Crystal & Space group & Method & Result \\
\hline
C13H7CdNO5 & P-1 & r2SCAN+rVV10 & average Bader charge of N -1.37 e; average Bader charge of H 0.11 e; average Bader charge of Cd 1.41 e; average Bader charge of C 0.42 e; average Bader charge of O -1.25 e \\
Hf2GeP & P63/mmc, hexagonal & DFT-r2SCAN & average Bader charge of Hf 1.67 e; average Bader charge of Ge -1.50 e; average Bader charge of P -1.84 e \\
V6FeRu5 & Immm, orthorhombic & DFT-r2SCAN & average Bader charge of V 1.05 e; average Bader charge of Fe -0.38 e; average Bader charge of Ru -1.19 e \\
Fr5AgSb2 & R-3m, rhombohedral & r2SCAN+rVV10 & average Bader charge of Fr 0.65 e; average Bader charge of Ag -0.45 e; average Bader charge of Sb -1.40 e \\
CaAgAs & P63mc, hexagonal & DFT-r2SCAN & average Bader charge of Ca 1.45 e; average Bader charge of Ag -0.27 e; average Bader charge of As -1.18 e \\
CsThSe2F & P21/m & r2SCAN+rVV10 & average Bader charge of Cs 0.85 e; average Bader charge of Th 2.40 e; average Bader charge of Se -1.23 e; average Bader charge of F -0.79 e \\
TiNbGa2 & Amm2, orthorhombic & DFT-r2SCAN & average Bader charge of Ti 1.27 e; average Bader charge of Nb 0.76 e; average Bader charge of Ga -1.01 e \\
ScNbCo2 & P4/mmm & DFT-r2SCAN & average Bader charge of Sc 1.46 e; average Bader charge of Nb 0.88 e; average Bader charge of Co -1.17 e \\
Mg2ZnAl3 & Cm, monoclinic & DFT-r2SCAN & average Bader charge of Mg 1.52 e; average Bader charge of Zn -2.36 e; average Bader charge of Al -0.23 e \\
C7H7Cl2CuN7 & P-1, triclinic & r2SCAN+rVV10 & average Bader charge of Cu 1.08 e; average Bader charge of C 0.23 e; average Bader charge of N -0.32 e; average Bader charge of H 0.12 e; average Bader charge of Cl -0.66 e \\
Ag5Cl8 & C2/m, monoclinic & r2SCAN+rVV10 & average Bader charge of Ag 0.76 e; average Bader charge of Cl -0.47 e \\
BaMg5Zn2 & Immm, orthorhombic & DFT-r2SCAN & average Bader charge of Ba 1.14 e; average Bader charge of Mg 0.99 e; average Bader charge of Zn -3.05 e \\
BaAg3 & Pmmn & DFT-r2SCAN & average Bader charge of Ba 1.26 e; average Bader charge of Ag -0.42 e \\
La4AgGaO & Cmcm, orthorhombic & DFT-r2SCAN & average Bader charge of La 1.28 e; average Bader charge of Ag -1.79 e; average Bader charge of Ga -1.89 e; average Bader charge of O -1.46 e \\
Au2InGeTe4 & I-4, tetragonal & r2SCAN+rVV10 & average Bader charge of Au -0.26 e; average Bader charge of In 0.78 e; average Bader charge of Ge 0.41 e; average Bader charge of Te -0.17 e \\
W3Cr2 & P4/mmm & DFT-r2SCAN & average Bader charge of W -0.17 e; average Bader charge of Cr 0.26 e \\
Ti2AuSn & I4/mmm, tetragonal & DFT-r2SCAN & average Bader charge of Ti 1.13 e; average Bader charge of Au -1.70 e; average Bader charge of Sn -0.55 e \\
Rb2Au2Pb & C2/c, monoclinic & DFT-r2SCAN & average Bader charge of Rb 0.73 e; average Bader charge of Au -0.75 e; average Bader charge of Pb 0.03 e \\
V2CSb & R-3m, rhombohedral & DFT-r2SCAN & average Bader charge of V 1.25 e; average Bader charge of C -1.87 e; average Bader charge of Sb -0.63 e \\
Ta3V2Ga3 & P63/mcm & DFT-r2SCAN & average Bader charge of Ta 0.59 e; average Bader charge of V 0.74 e; average Bader charge of Ga -1.08 e \\
Y2Bi2O7 & P21, monoclinic & DFT-r2SCAN & average Bader charge of Y 2.26 e; average Bader charge of Bi 2.25 e; average Bader charge of O -1.29 e \\
LaSc4S6 & Cmcm, orthorhombic & DFT-r2SCAN & average Bader charge of La 1.86 e; average Bader charge of Sc 1.71 e; average Bader charge of S -1.45 e \\
Na3Sr2PdO6 & C2/m, monoclinic & DFT-r2SCAN & average Bader charge of Na 0.86 e; average Bader charge of Sr 1.56 e; average Bader charge of Pd 1.51 e; average Bader charge of O -1.20 e \\
Tl2OsBr2Cl4 & C2/m, monoclinic & r2SCAN+rVV10 & average Bader charge of Tl 0.76 e; average Bader charge of Os 1.39 e; average Bader charge of Br -0.43 e; average Bader charge of Cl -0.52 e \\